Simulation summary

crystal & symmetry & method & remark & result \\
\hline
Pd4Te5Se3 & R3 & r²SCAN & - & volume of the unit cell (hexagonal axes, 36 atoms) 835.3 Å³ \\
HfZr2TaSe8 & P2/m & optB88-vdW & - & volume of the unit cell (12 atoms) 300.1 Å³ \\
ScIn$_2$AlN$_4$ & I$\bar{4}$ & PBEsol & - & volume of the unit cell 219.1 Å³; number of formula units Z 2 \\
Ga$_2$AlInS$_6$ & R3 & PBEsol+D3(BJ) & - & volume of the unit cell (hexagonal axes, 30 atoms) 556.2 Å³ \\
HfZr$_2$Pd & P4/mmm & HISS & - & volume of the unit cell 82.71 Å³; number of atoms in the cell 4 \\
MnFe$_2$Pt$_2$Ni$_5$ & P4mm & PET-OMat-S (machine-learned potential) & - & volume of the unit cell 123.4 Å³; number of formula units Z 1 \\
(SF3)(BF4) & P213 & optB86b-vdW & - & volume of the unit cell (Z = 4) 499.0 Å³ \\
Cd3As2 & I41/acd & PBE0 & - & volume of the unit cell (Z = 32) 4173 Å³; volume per atom 26.08 Å³ \\
KCaGd$_2$Y$_3$O$_5$Br$_2$Cl$_4$ & Cm & HSE06 & - & volume of the unit cell (Z = 2) 872.6 Å³ \\
Hf2BN & R-3m & r²SCAN & - & volume of the unit cell (hexagonal axes) 297.4 Å³; number of formula units Z 6 \\
BiSeCl & P3m1 & LDA & - & volume of the unit cell 83.49 Å³; number of formula units Z 1 \\
TaIr & Cmcm & OFR2 & - & volume of the unit cell 129.9 Å³; number of formula units Z 4; volume per atom 16.24 Å³ \\
NbAlCo & P6$_3$/mmc & PBEsol & - & volume of the unit cell (6 atoms) 83.57 Å³ \\
B1 NbC & - & PBE & - & volume of the unit cell 90.08 Å³; number of atoms in the cell 8; volume per atom 11.26 Å³ \\
NbN & I4$_1$md & PET-OMAD-S (machine-learned potential) & - & volume of the unit cell (8 atoms) 85.45 Å³ \\
Pb$_4$STe$_3$ & Pm & PBEsol & - & volume of the unit cell (8 atoms) 252.8 Å³; volume per atom 31.59 Å³ \\
InAlB$_2$SbP$_3$ & Pmm2 & r²SCAN & - & volume of the unit cell (Z = 1) 148.6 Å³ \\
Ti$_3$Ru & Fm$\bar{3}$m & r²SCAN & - & volume of the unit cell (Z = 4) 251.6 Å³ \\
CaRhP & P6$_3$/mmc & PBEsol & - & volume of the unit cell (6 atoms) 114.5 Å³ \\
Ca$_2$NiSbO$_6$ & Fm$\bar{3}$m & BLYP & - & volume of the unit cell (Z = 4) 490.8 Å³ \\
Cu5Au & Amm2 & r²SCAN & - & volume of the unit cell (Z = 2) 151.4 Å³; volume per atom 12.62 Å³ \\
Cd6MgZnS8 & Pm & PBEsol & - & volume of the unit cell 380.7 Å³; number of formula units Z 1; volume per atom 23.79 Å³ \\
Au$_2$InSb & P4/mmm & PBEsol+D3(BJ) & - & volume of the unit cell 86.27 Å³; number of formula units Z 1; volume per atom 21.57 Å³ \\
ScNbNi$_4$Al$_2$ & P4/mmm & r²SCAN & - & volume of the unit cell (Z = 1) 107.4 Å³ \\
AgCuIn$_2$Te$_4$ & I$\bar{4}$2m & PBEsol & - & volume of the unit cell (Z = 2) 500.0 Å³ \\
Nb$_2$SiTe$_2$ & I4/mmm & r2SCAN+rVV10 & - & volume of the unit cell 210.5 Å³; number of formula units Z 2 \\
Na$_2$ThAg$_2$Se$_4$ & C2/m & PBEsol & - & volume of the unit cell 436.3 Å³; number of formula units Z 2 \\
LiNiGa$_6$ & P4/mmm & MACE-MPA-0 (machine-learned potential) & - & volume of the unit cell (Z = 1) 144.3 Å³; volume per atom 18.04 Å³ \\
Y$_2$PdInSi$_4$ & P4/mmm & PBEsol & - & volume of the unit cell 144.7 Å³; number of formula units Z 1 \\
Pd$_3$O$_8$ & R$\bar{3}$ & HSE06 & - & volume of the unit cell (hexagonal axes) 356.2 Å³; number of atoms in the cell 33 \\
La$_3$Al$_{15}$Ti$_5$O$_{37}$ & Cc & r²SCAN & doubtful: the cell isn't fully relaxed & volume of the unit cell 2495 Å³; number of formula units Z 4 \\
Mg$_3$WP$_3$ & Cmcm & PET-MAD-S 1.6 (machine-learned potential) & - & volume of the unit cell (28 atoms) 529.5 Å³; volume per atom 18.91 Å³ \\